Calculated properties

| crystal | space group | case | functional | remark | result |
|---|---|---|---|---|---|
| GdBiO4 | C2/c, no. 15 | - | DFT (r2SCAN) | - | total magnetic moment per atom 0.00 Bohr magnetons per atom |
| FePt2 | Immm, no. 71 | - | DFT (r2SCAN) | - | K0 230 GPa |
| ScCu2Ga/AlN(000-1) interface | - | - | r2SCAN with HSE06 band edges | this method failed its lab check | n-SBH 1.47 eV; p-SBH 4.13 eV |
| Co2AlSi2 | P-3m1, no. 164 | Tl dopant on an Al site, substitution level 1/6 | DFT (PBEsol) | - | electronic density of states near the Fermi level (within about 0.4 eV) 0.344 states/eV per atom |
| W2MoGe2Si4 | I4mm, no. 107 | neutral Mo-site vacancy, 36-atom supercell, referenced to the pure elements | DFT (r2SCAN) | - | ΔEf 3.65 eV |
| ScIn7 | Fm-3m, no. 225 | - | DFT (r2SCAN) | - | mean Bader charge on scandium atoms 1.40 e; mean Bader charge on indium atoms -0.20 e |
| Rh2Sb on InP(001) | - | - | r2SCAN with HSE06 band edges | this method failed its lab check | n-SBH 0.26 eV; p-SBH 1.08 eV |
| TaW3Mo4 | Pmmm, no. 47 | - | DFT (r2SCAN) | - | computed E_gap 0.00 eV |
| SrPt2SiAl | I-4m2, no. 119 | - | MACE-MPA-0 (machine-learned potential) | - | lowest zone-center optical phonon frequency (negative if imaginary) 85.81 cm^-1 |
| CuBS2 | I-42d, no. 122 | - | DFT (r2SCAN) | - | vibrational Helmholtz free energy at 50 K 63 meV/atom; vibrational Helmholtz free energy at 100 K 61 meV/atom; vibrational Helmholtz free energy at 200 K 52 meV/atom; vibrational Helmholtz free energy at 298 K 35 meV/atom; vibrational Helmholtz free energy at 600 K -55 meV/atom; vibrational Helmholtz free energy at 1000 K -230 meV/atom |
| MoS2 | - | H migration by the interstitial mechanism, bulk 2H, charge +1 | CCSD(T) embedded in RPA+ | The program warned of gap_may_close; this method missed its lab check | (0 0 1) in-plane migration barrier 0.30 eV |
| NaNpTe2O8 | P-1, no. 2 | 237Np Mössbauer spectrum | DFT (r2SCAN) | - | isomer shift (IS) at the Np site relative to NpAl2 -75 mm/s; quadrupole coupling eQV_zz at the Np site 236.26 mm/s; principal EFG component Vzz at the Np site 121 ×10²¹ V/m²; EFG asymmetry (Np) 0.10 |
| CsPa(AsO4)2 | P-3m1, no. 164 | - | DFT (r2SCAN) | - | enthalpy of formation -2.22 eV/atom |
| RuPd4CoSi3 | Amm2, no. 38 | - | DFT (r2SCAN) | - | lowest zone-center optical phonon frequency (negative if imaginary) 72.99 cm^-1 |
| SrBiCuTe3 | P21/m, no. 11 | - | r2SCAN shifted to the HSE06 gap + SOC | - | computed excess of the optical onset over the energy gap 0.24 eV; E_onset (direct absorption, α = 10/μm) 1.65 eV; α_dir(589 nm) 29 per μm; η_max of an ideal 0.5 μm thick solar cell (direct transitions only) 15.8 % |
| Sc3CuAu2 | P4/mmm, no. 123 | - | DFT (r2SCAN) | - | Sc 3d PDOS at EF (states/eV/Sc atom) 0.74; Cu 3d PDOS at EF (states/eV/Cu atom) 0.10; Au 5d PDOS at EF (states/eV/Au atom) 0.089 |
| MnAmSe3 | Cmcm, no. 63 | - | DFT (r2SCAN) | - | magnetic moment at the Mn site 3.90 μ_B; magnetic moment at the Am site 6.16 μ_B |
| Ba2FeO3Br | P4/nmm, no. 129 | - | r2SCAN+U+rVV10 | - | mean Bader charge on barium atoms 1.53 e; mean Bader charge on iron atoms 1.77 e; mean Bader charge on oxygen atoms -1.36 e; mean Bader charge on bromine atoms -0.76 e |
| half-Heusler LiGaSi | - | - | DFT (r2SCAN) | - | valence-band separation Ev1 − Ev2 0.00 eV |
| Mn3Cr3V2O16 | P1, no. 1 | - | r2SCAN+U | - | energy above hull (E_hull) 99 meV/atom; mass density 4.48 g/cm3 |
| CaAl12Si4O27 | P-3, no. 147 | - | DFT (r2SCAN) | - | root mean square atomic displacement (O, ∥ c, 298 K) 0.061 Å; u_rms of O perpendicular to c at 298 K 0.059 Å |
| ScGe3O6H3 | R3m, no. 160 | - | DFT (PBEsol) | - | electron effective mass m* 0.81 m0 |
| SiP2S6 | R3, no. 146 | - | r2SCAN+rVV10 and r2SCAN | signs depend on the cell's orientation | piezoelectric charge coefficient d11 0.0 pC/N; piezoelectric charge coefficient d14 0.6 pC/N; piezoelectric charge coefficient d15 4.6 pC/N; piezoelectric charge coefficient d22 -2.9 pC/N; piezoelectric charge coefficient d31 -0.1 pC/N; piezoelectric charge coefficient d33 1.0 pC/N |
| Cu4Ge (121) surface | I4/m, no. 87 | - | the study of adsorption in HSE06+D4 (starting from r2SCAN's structures) | - | HSE06+D4 adsorption energy of hydrogen -0.44 eV; HSE06+D4 adsorption energy of sulfur -1.28 eV; difference in adsorption energies ΔE_ads(H) − ΔE_ads(S) from D4-corrected HSE06 0.84 eV |
| ZrTe5 | Cmcm | electrons | HSE06 + SOC | - | largest ratio of power factor to scattering time at 600 K 110 ×10¹⁰ W/(m K² s); largest ratio of power factor to scattering time at 900 K 160 ×10¹⁰ W/(m K² s) |
| AlSiP3 | Pnma, no. 62 | - | DFT (r2SCAN) | - | elastic shear modulus 68 GPa; modulus of elasticity 164 GPa |
| NiPt6Cu2 | Fmmm, no. 69 | - | DFT (r2SCAN) | - | total magnetic moment per atom 0.00 Bohr magnetons per atom |
| Li6LaPd2 | P4/mmm, no. 123 | - | DFT (r2SCAN) | - | bare conduction-electron plasma energy Ep 4.14 eV; minimum unscreened plasma energy over polarizations 3.88 eV; first (lowest) plasmon energy 7.55 eV; negative of the ratio of the real to the imaginary part of the permittivity at 633 nm 1.2; αs (opaque sample) 31 %; visible transmittance T_vis at a film thickness of 10 nm 51 % |
| LiTaRuSn | F-43m | - | DD-r2SCANH | - | computed E_gap 1.11 eV |
| Mg14NiBi | P-6m2, no. 187 | - | DFT (r2SCAN) | - | mean Bader charge on nickel atoms -3.56 e; mean Bader charge on bismuth atoms -2.53 e |
| C54 TiSi2 | Fddd | -3.6% biaxial strain in the (001) plane | MACE-MPA-0 (machine-learned potential) | - | lowest zone-center optical phonon frequency (negative if imaginary) 185.8 cm^-1 |
| Pt2AgSn | P4/mmm | - | DFT (r2SCAN) | - | interband part of Im ε(ω) at a photon energy of 0.5 eV 23; interband part of Im ε(ω) at a photon energy of 0.75 eV 21; interband part of Im ε(ω) at a photon energy of 1 eV 8.7; interband part of Im ε(ω) at a photon energy of 1.25 eV 11; interband part of Im ε(ω) at a photon energy of 1.5 eV 16; interband part of Im ε(ω) at a photon energy of 2 eV 19 |